Calculations on cubic double perovskite ScPb2SbO6 with PBE yield a unit cell volume of 549.2 Å³, a number of formula units Z of 4 and a volume per atom of 13.73 Å³. With rigid-ion Morse (force field), we obtain for Zr2SiGeO8 (Pmmm) a cell volume V of 131.9 Å³ and a number of formula units Z of 1. Calculations on VCu3 (P63/mmc, no. 194) with MACE-MPA-0 (machine-learned potential) (remark: not the ground state) yield a volume of the unit cell (Z = 2) of 101.7 Å³ and a volume per atom of 12.71 Å³. With r2SCAN, we obtain for Be5Zn (F-43m, no. 216) a unit cell volume of 215.6 Å³ and a number of formula units Z of 4. With vdW-DF-cx, we obtain for Zn2MoO4(TeO3) (P21) a conventional cell volume (Z = 2) of 308.2 Å³. With PBEsol, we obtain for NaIn2GaI4 (P2/m, no. 10) a conventional cell volume (8 atoms) of 290.2 Å³. With PBEsol, we obtain for D019 WIr3 (P63/mmc, no. 194) a cell volume (8 atoms) of 114.4 Å³. With r2SCAN, we obtain for In3Te2Se (C2/m, no. 12) a unit-cell volume (24 atoms) of 846.5 Å³. Calculations on Ge2Bi2SeTe4 (Cm, no. 8) with r2SCAN yield a volume of the unit cell of 588.8 Å³ and a number of atoms in the cell of 18. With rMS-RPBEl, we obtain for TiSi (Cmcm) a unit cell volume of 119.4 Å³, a number of atoms in the cell of 8 and a volume per atom of 14.92 Å³. Calculations on Li2EuGeS4 (I-42m) with r2SCAN+rVV10 yield a volume of the conventional unit cell (Z = 2) of 323.0 Å³ and a volume per atom of 20.19 Å³. With r2SCAN, we obtain for SnGe2Si13 (P-42m, no. 111) a cell volume V of 339.0 Å³, a number of formula units Z of 1 and a volume per atom of 21.19 Å³. With HSE06, we obtain for SiGe9 (I-4m2, no. 119) a unit cell volume of 452.8 Å³ and a number of atoms in the cell of 20. Calculations on SnGe2N4 (Pm) with PBE yield a unit cell volume (Z = 2) of 195.9 Å³. Calculations on MnTa2Fe (P4/mmm, no. 123) with SevenNet-l3i5 (machine-learned potential) yield a cell volume of 56.21 Å³, a number of formula units Z of 1 and a volume per atom of 14.05 Å³. With PBEsol, we obtain for Cu2In3Sn2 (C2/m, no. 12) a conventional cell volume of 296.8 Å³ and a number of formula units Z of 2. With MACE-MPA-0 (machine-learned potential), we obtain for TiCoSi (Pnma, no. 62) a unit-cell volume of 157.4 Å³ and a number of atoms in the cell of 12. With r2SCAN, we obtain for Hf4AuGa3 (Pmm2, no. 25) a unit cell volume (Z = 1) of 151.6 Å³ and a volume per atom of 18.95 Å³. Calculations on CsMnTe2 (I-42d, no. 122) with PBE yield a unit cell volume of 638.2 Å³ and a number of formula units Z of 4. With r2SCAN, we obtain for EuZnH4 (Pnma) a volume of the conventional unit cell of 266.2 Å³, a number of atoms in the cell of 24 and a volume per atom of 11.09 Å³. With SevenNet-l3i5 (machine-learned potential), we obtain for Ga2TaAsO8 (Cmmm, no. 65) a unit-cell volume of 256.4 Å³ and a number of formula units Z of 2. With rev-vdW-DF2, we obtain for SbGaSeTe2 (R3m) a cell volume V (hexagonal axes, 15 atoms) of 421.5 Å³. With SevenNet-l3i5 (machine-learned potential), we obtain for LuCu6N8 (Fm-3m, no. 225) a unit cell volume of 809.3 Å³ and a number of atoms in the cell of 60. With r2SCAN, we obtain for Ta4Rh3Pd9 (P-6m2) a volume of the unit cell (Z = 1) of 240.8 Å³ and a volume per atom of 15.05 Å³. Calculations on LiInS2 (Pna21) with r2SCAN yield a volume of the conventional unit cell (16 atoms) of 366.4 Å³. Calculations on Ag5In2 (Cccm, no. 66) with r2SCAN yield a unit cell volume of 537.5 Å³ and a number of atoms in the cell of 28. With MACE-MPA-0 (machine-learned potential), we obtain for LaFe3Si2 (P6/mmm, no. 191) a unit-cell volume (Z = 1) of 90.25 Å³ and a volume per atom of 15.04 Å³. Calculations on ZrVN (P4/nmm) with PBEsol yield a conventional cell volume (6 atoms) of 74.93 Å³. With r2SCAN, we obtain for VCo3 (P63/mmc, no. 194) a volume of the unit cell of 260.4 Å³ and a number of formula units Z of 6. With r2SCAN, we obtain for Heusler Ru2TaGa a unit cell volume (Z = 4) of 232.6 Å³. Calculations on Nb5B2P (I4/mcm, no. 140) with r2SCAN yield a unit cell volume of 449.9 Å³ and a number of atoms in the cell of 32. With r2SCANh, we obtain for YAu8Sc7S16 (Pm, no. 6) a cell volume of 677.8 Å³ and a number of formula units Z of 1.